Crystal; Symmetry; Theory; Mean distance from Pd to its 4 nearest neighbours [Å]
Zr2PdPt3Si4; C222; r2SCAN meta-GGA; 2.421